At the r2SCAN+rVV10 level, cubic Cu (100) on a tetragonal ZrO2 (001) substrate (remark: this method failed a lab check: work of separation) shows an ideal work of separation (W_sep) of 1.15 J m⁻².
According to r2SCAN+rVV10, hexagonal Ti3Al (20-21) on a tetragonal AlInAs2 (100) [zincblende (110)] substrate (remark: this method failed a lab check: work of separation) has an ideal work of separation (W_sep) of 2.28 J m⁻².
At the r2SCAN+rVV10 level, orthorhombic CaSO4 (001) on a cubic GaP (110) substrate shows an ideal work of separation (W_sep) of 0.189 J m⁻², a smallest cross-interface atomic separation of 2.82 angstrom and an interfacial dipole energy of -0.0183 eV.
According to r2SCAN+rVV10, trigonal HfS2 (0001) on a tetragonal Ba4As2O (001) substrate has an ideal work of separation (W_sep) of 0.64 J m⁻², a smallest cross-interface atomic separation of 3.09 angstrom and an interfacial dipole energy of 1.89 eV.
According to r2SCAN+rVV10, rhombohedral NiCl2 (0001) on a trigonal Ag2BaS2 (0001) substrate has an ideal work of separation (W_sep) of 0.36 J m⁻², a smallest cross-interface atomic separation of 2.98 angstrom and an interfacial dipole energy of -0.08 eV.
At the r2SCAN+rVV10 level, monoclinic Ta6S (100) on an orthorhombic ZrO2 (110) substrate (remark: this method failed a lab check: work of separation) shows an ideal work of separation (W_sep) of 2.21 J m⁻².
According to r2SCAN+rVV10, cubic NaBr (100) on a cubic Li2Se (110) substrate, fit 2 has an ideal work of separation (W_sep) of 0.465 J m⁻², a smallest cross-interface atomic separation of 2.79 angstrom and an interfacial dipole energy of -1.18 eV.
According to r2SCAN+rVV10, the CaZrO3 (001) (orthorhombic perovskite structure)–Pb (111) interface (remark: this method failed a lab check: a work of adhesion's change between two substrates) has a separation work of 0.550 J m⁻², a work of adhesion (limited to the metal's work of cohesion) of 0.547 J m⁻² and a Young–Dupré contact angle of 79.9 °.
According to r2SCAN+rVV10, hexagonal CdSe (10-10) on a hexagonal CdS (10-10) substrate has an ideal work of separation (W_sep) of 0.99 J m⁻², a smallest cross-interface atomic separation of 2.53 angstrom and an interfacial dipole energy of 0.07 eV.
At the r2SCAN+rVV10 level, tetragonal CuBSe2 (103) on an orthorhombic FeP2 (010) substrate shows an ideal work of separation (W_sep) of 1.21 J m⁻², a smallest cross-interface atomic separation of 1.93 angstrom and an interfacial dipole energy of 0.13 eV.
According to r2SCAN+rVV10, tetragonal HfO2 (001) on a tetragonal RuIn3 (001) substrate has an ideal work of separation (W_sep) of 0.51 J m⁻², a smallest cross-interface atomic separation of 2.31 angstrom and an interfacial dipole energy of 0.05 eV.
According to r2SCAN+rVV10, Fm-3m LiCl(100) on P-4m2 AlInAs2(001) [zincblende (100)] has an ideal work of separation (W_sep) of 0.264 J m⁻², a smallest cross-interface atomic separation of 2.89 angstrom and an interfacial dipole energy of -0.543 eV.
At the r2SCAN+rVV10 level, orthorhombic NiB (010) on a cubic LaPd3 (100) substrate shows an ideal work of separation (W_sep) of 3.94 J m⁻², a smallest cross-interface atomic separation of 2.14 angstrom and a Φ(NiB) − Φ(LaPd3) of 0.28 eV.
According to r2SCAN+rVV10, Pna21 ZnGeN2(100) on P63/mmc BN(0001) has an ideal work of separation (W_sep) of 0.45 J m⁻², a smallest cross-interface atomic separation of 1.68 angstrom and an interfacial dipole energy of 0.25 eV.
At the r2SCAN+rVV10 level, SiC (110) (F-43m) on a tetragonal Si3Ge (112) [diamond structure (110)] substrate shows an ideal work of separation (W_sep) of 3.16 J m⁻², a smallest cross-interface atomic separation of 1.88 angstrom and an interfacial dipole energy of -0.05 eV.
According to r2SCAN+rVV10, R-3m RbSmO2(0001) on P63mc ZnO(10-10) has an ideal work of separation (W_sep) of 0.372 J m⁻², a smallest cross-interface atomic separation of 3.00 angstrom and an interfacial dipole energy of -2.78 eV.